{"compound": "TaCrSi", "space_group": "Pnma", "method": "r2SCAN meta-GGA", "DOS(EF) (with SOC) [per eV per atom]": 0.22, "cohesive energy Ec including the spin-orbit interaction [eV/atom]": 5.67}